When Ca5Ag intermetallic [No. 12] is calculated with r2SCAN, the average volume per atom is 37.1 Å³ per atom.
When the (10-10) surface of Rb2NbF6 [P-3m1] (ending in RbF over 2 F) is calculated with r2SCAN, the surface energy per unit area is 0.23 J m⁻².
We ran HSE06 on Fr2PtI6 (francium platinum iodide) [No. 225] and found that its calculated Eg (direct) is 1.26 eV, its calculated band gap with SOC is 1.06 eV and its calculated minimum direct band gap with spin-orbit coupling is 1.29 eV.
When La3SbO7 [No. 63] is calculated with r2SCAN, the Sb 5p PDOS per atom integrated over occupied states is 1.1, the VBM-referenced center of mass of the occupied Sb 5p partial DOS is -4.15 eV, the O 2p PDOS per atom integrated over occupied states is 4.9 and the VBM-referenced center of mass of the occupied O 2p partial DOS is -1.65 eV.
When the (10-10) surface of Fe5Si (iron silicide) [No. 164] (top layer 2 Fe, then FeSi) is calculated with r2SCAN, the surface energy per unit area is 2.54 J m⁻².
We ran r2SCAN+rVV10 on C4H7ON [No. 2] and found that its density of states effective mass for electrons is 8.2 m_0, its effective density of states for electrons at room temperature is 5.9e+20 cm⁻³, its energy of the next conduction band above the lowest one is 0.30 eV, its hole effective mass mp* is 7.5 m_0, its effective hole mass for density of states calculations is 9.1 m_0 and its Nv at room temperature is 6.9e+20 cm⁻³.
When La4RhAg2In [R-3m] (+2% biaxial strain in the (0001) plane) is calculated with PET-OMAD-S (machine-learned potential), the strain energy Es is 6.526 meV atom⁻¹ and the average in-plane stress (tensile positive) is 1.962 GPa.
When HfSn2 intermetallic [No. 63] ((001) biaxial strain, ε = -2.25%) is calculated with HSE06, the average volume per atom is 22.0 Å³ per atom.